With DFT-PBEsol, we obtain for MnPd3Ga2 (space group P4/mmm) (remark: other calculations of this phase find no net moment) a total magnetic moment of 4.22 μB/formula unit.
Calculations on B2 TiAu (space group Pm-3m) with DFT-PBE (remark: another spin order may be lower) yield a total magnetic moment of 0.93 μB/formula unit.
Calculations on CaPdCoP2 (space group F222) with DFT (r2SCAN) (remark: another spin order may be lower) yield a total magnetic moment of 1.63 μB/formula unit.
With DFT (r2SCAN), we obtain for SrNi6As2 (space group P4/mmm) a total magnetic moment of 2.08 μB/formula unit.
Calculations on ZnAl4As4Se (space group R3m) with r2SCAN+rVV10 yield a total magnetic moment of 0.00 μB/formula unit.
Calculations on NiPt (space group R-3m) with DFT (LDA) yield a total magnetic moment of 0.97 μB/formula unit.
Calculations on SrCaNi4F12 (space group C2/m) with DFT (r2SCAN) (remark: another spin order may be lower) yield a total magnetic moment of 8.00 μB/formula unit.
With DFT-PBE, we obtain for Ca3VO4 (space group Pm-3m) a total magnetic moment of 0.00 μB/formula unit.
Calculations on Cs2AgCl3 (space group P63/mmc) with r2SCAN+rVV10 yield a total magnetic moment of 0.00 μB/formula unit.
With DFT (LDA), we obtain for CsRb3Ir2Cl2Br10 (space group Pmm2) (remark: doubtful: the smearing may have much effect on the result) a total magnetic moment of 0.00 μB/formula unit.
Calculations on CuZnP2O7 (space group C2/c) with hybrid DFT (HSE06) (remark: another spin order may be lower) yield a total magnetic moment of 1.00 μB/formula unit.
With DFT (r2SCAN), we obtain for CdZnGe2As4 (space group I-4) a total magnetic moment of 0.00 μB/formula unit.